Computed values

When Rb$_{2}$PdCr$_{2}$Te$_{4}$ [Fmmm] is calculated with r2SCAN+rVV10, the site magnetic moment (max.) is 3.53 μ_B, the magnetization is 0.00 T and the min(E$_{non}$-FM) − E$_{FM}$ is -66 meV per magnetic atom. When MnVS$_{3}$ [P$\bar{1}$] is calculated with DFT (r2SCAN), the site magnetic moment (max.) is 3.62 μ_B, the magnetization is 0.00 T and the magnitude of the spin polarization at the Fermi level is 0.00 %. When V2Fe3Si [I41/amd] is calculated with DFT (r2SCAN), the site magnetic moment (max.) is 2.58 μ_B, the magnetization is 0.94 T, the magnitude of the spin polarization at the Fermi level is 5 % and the min(E$_{non}$-FM) − E$_{FM}$ is 53 meV per magnetic atom. We ran DFT (r2SCAN) on Ba$_{4}$Cu$_{3}$Mn$_{2}$O$_{4}$S$_{4}$ [Ibam] (remark: the magnetic order is undecided) and found that its site magnetic moment (max.) is 3.70 μ_B, its magnetization is 0.00 T, its magnitude of the spin polarization at the Fermi level is 0.00 % and its min(E$_{non}$-FM) − E$_{FM}$ is -2 meV per magnetic atom. When CuCF$_{6}$ [I4/mcm] is calculated with r2SCAN+rVV10, the site magnetic moment (max.) is 0.70 μ_B, the magnetization is 0.00 T and the min(E$_{non}$-FM) − E$_{FM}$ is -148 meV per magnetic atom. When CoMnSe$_{3}$ [Pmn2$_{1}$] is calculated with r2SCAN+rVV10, the site magnetic moment (max.) is 4.39 μ_B, the magnetization is 0.28 T, the magnitude of the spin polarization at the Fermi level is 100 % and the min(E$_{non}$-FM) − E$_{FM}$ is -27 meV per magnetic atom. When LuMgTiH7 [C2/m] is calculated with r2SCAN+rVV10, the site magnetic moment (max.) is 0.41 μ_B, the magnetization is 0.00 T and the magnitude of the spin polarization at the Fermi level is 1 %. We ran DFT (r2SCAN) on CaLuCo$_{2}$C$_{2}$ [P$\bar{4}$m2] and found that its site magnetic moment (max.) is 1.45 μ_B, its magnetization is 0.00 T, its magnitude of the spin polarization at the Fermi level is 0.00 % and its min(E$_{non}$-FM) − E$_{FM}$ is -59 meV per magnetic atom. We ran DFT (r2SCAN) on YNiPt [P6$_{3}$/mmc] (remark: the magnetic order is undecided) and found that its site magnetic moment (max.) is 0.53 μ_B, its magnetization is 0.00 T, its magnitude of the spin polarization at the Fermi level is 0.00 % and its min(E$_{non}$-FM) − E$_{FM}$ is -4 meV per magnetic atom. When ZnSc$_{3}$N$_{2}$ [P6$_{3}$/mmc] is calculated with DFT (r2SCAN), the site magnetic moment (max.) is 0.03 μ_B, the magnetization is 0.02 T and the magnitude of the spin polarization at the Fermi level is 27 %. When Y$_{4}$Cr$_{2}$NbSbO$_{14}$ [C2/m] is calculated with r2SCAN+U (remark: the magnetic order is undecided), the site magnetic moment (max.) is 2.47 μ_B, the magnetization is 0.26 T and the min(E$_{non}$-FM) − E$_{FM}$ is -1 meV per magnetic atom. When Sr$_{5}$Ga$_{3}$ [I4/mcm] is calculated with DFT (r2SCAN), the site magnetic moment (max.) is 0.21 μ_B, the magnetization is 0.02 T, the magnitude of the spin polarization at the Fermi level is 46 % and the min(E$_{non}$-FM) − E$_{FM}$ is 13 meV per magnetic atom. When NiW$_{2}$O$_{7}$ [P1] is calculated with r2SCAN+U+rVV10, the site magnetic moment (max.) is 1.68 μ_B, the magnetization is 0.00 T and the min(E$_{non}$-FM) − E$_{FM}$ is -7 meV per magnetic atom. When Cu$_{7}$MgMo$_{3}$O$_{16}$(SO$_{4}$) [Pm] is calculated with hybrid DFT (HSE06) (remark: the magnetic order is undecided), the site magnetic moment (max.) is 0.75 μ_B, the magnetization is 0.03 T and the min(E$_{non}$-FM) − E$_{FM}$ is -3 meV per magnetic atom. When Ni$_{5}$SnSe$_{2}$ [I4/mmm] is calculated with DFT (r2SCAN) (remark: the magnetic order is undecided), the site magnetic moment (max.) is 0.30 μ_B, the magnetization is 0.00 T, the magnitude of the spin polarization at the Fermi level is 0.00 % and the min(E$_{non}$-FM) − E$_{FM}$ is -3 meV per magnetic atom. When Fe$_{4}$AlGe [F$\bar{4}$3m] is calculated with DFT (r2SCAN), the site magnetic moment (max.) is 2.69 μ_B, the magnetization is 1.50 T, the magnitude of the spin polarization at the Fermi level is 14 % and the min(E$_{non}$-FM) − E$_{FM}$ is 65 meV per magnetic atom. We ran DFT (r2SCAN) on SrCo$_{3}$O$_{6}$ [C2/m] (remark: the magnetic order is undecided) and found that its site magnetic moment (max.) is 0.25 μ_B, its magnetization is 0.10 T, its magnitude of the spin polarization at the Fermi level is 100 % and its min(E$_{non}$-FM) − E$_{FM}$ is -1 meV per magnetic atom. When BaFe$_{2}$Sb$_{2}$ [I4/mmm] is calculated with DFT (r2SCAN), the site magnetic moment (max.) is 3.04 μ_B, the magnetization is 0.00 T, the magnitude of the spin polarization at the Fermi level is 0.00 % and the min(E$_{non}$-FM) − E$_{FM}$ is -234 meV per magnetic atom. We ran DFT (PBEsol) on MnFeNi$_{2}$B$_{2}$ [P$\bar{4}$2m] (remark: the magnetic order is undecided) and found that its site magnetic moment (max.) is 1.42 μ_B, its magnetization is 0.00 T, its magnitude of the spin polarization at the Fermi level is 0.00 % and its min(E$_{non}$-FM) − E$_{FM}$ is -2 meV per magnetic atom. When Mn$_{2}$PtAl [Pnma] is calculated with DFT (r2SCAN), the site magnetic moment (max.) is 3.71 μ_B, the magnetization is 0.00 T, the magnitude of the spin polarization at the Fermi level is 0.00 % and the min(E$_{non}$-FM) − E$_{FM}$ is -155 meV per magnetic atom. We ran r2SCAN+U on Ni$_{2}$O [Imma] and found that its site magnetic moment (max.) is 1.26 μ_B, its magnetization is 0.74 T, its magnitude of the spin polarization at the Fermi level is 75 % and its min(E$_{non}$-FM) − E$_{FM}$ is 6 meV per magnetic atom. We ran DFT (r2SCAN) on Mn$_{5}$Ga$_{2}$Si [Cmcm] (remark: the magnetic order is undecided) and found that its site magnetic moment (max.) is 3.64 μ_B, its magnetization is 0.00 T, its magnitude of the spin polarization at the Fermi level is 0.00 % and its min(E$_{non}$-FM) − E$_{FM}$ is -3 meV per magnetic atom. We ran r2SCAN+rVV10 on CaMg2Mn2(CN2)5 [P-1] and found that its site magnetic moment (max.) is 4.19 μ_B, its magnetization is 0.00 T and its min(E$_{non}$-FM) − E$_{FM}$ is -28 meV per magnetic atom. When TiNbCrMnNi [P2$_{1}$/m] is calculated with DFT (r2SCAN), the site magnetic moment (max.) is 2.64 μ_B, the magnetization is 0.05 T and the magnitude of the spin polarization at the Fermi level is 14 %. We ran r2SCAN+U on BaMn(SO4)2 [P321] (remark: the magnetic order is undecided) and found that its site magnetic moment (max.) is 4.30 μ_B, its magnetization is 0.34 T and its min(E$_{non}$-FM) − E$_{FM}$ is 0.0 meV per magnetic atom. When U4Tc7Si6 [Im-3m] is calculated with DFT (r2SCAN), the site magnetic moment (max.) is 0.95 μ_B, the magnetization is 0.12 T, the magnitude of the spin polarization at the Fermi level is 20 % and the min(E$_{non}$-FM) − E$_{FM}$ is 37 meV per magnetic atom. When YCoMnO$_{5}$ [P$\bar{1}$] is calculated with r2SCAN+U (remark: the magnetic order is undecided), the site magnetic moment (max.) is 2.62 μ_B, the magnetization is 0.19 T and the min(E$_{non}$-FM) − E$_{FM}$ is -1 meV per magnetic atom. We ran DFT (r2SCAN) on MnIr$_{2}$B [R3m] and found that its site magnetic moment (max.) is 3.84 μ_B, its magnetization is 0.00 T, its magnitude of the spin polarization at the Fermi level is 0.00 % and its min(E$_{non}$-FM) − E$_{FM}$ is -126 meV per magnetic atom. We ran r2SCAN+U on ZnMnO2 [I-42d] and found that its site magnetic moment (max.) is 4.01 μ_B, its magnetization is 0.00 T and its min(E$_{non}$-FM) − E$_{FM}$ is -100 meV per magnetic atom. When Fe$_{3}$Co$_{4}$Si [P4/mmm] is calculated with DFT (r2SCAN), the site magnetic moment (max.) is 3.15 μ_B, the magnetization is 2.03 T, the magnitude of the spin polarization at the Fermi level is 13 % and the min(E$_{non}$-FM) − E$_{FM}$ is 193 meV per magnetic atom. We ran r2SCAN+U+rVV10 on Cs$_{2}$NaLuAl$_{2}$V$_{8}$Si$_{14}$O$_{46}$ [P1] and found that its site magnetic moment (max.) is 1.53 μ_B, its magnetization is 0.05 T and its min(E$_{non}$-FM) − E$_{FM}$ is -7 meV per magnetic atom. We ran r2SCAN+U on CuNi4O5 [C2/m] and found that its site magnetic moment (max.) is 1.65 μ_B, its magnetization is 0.00 T and its min(E$_{non}$-FM) − E$_{FM}$ is -97 meV per magnetic atom.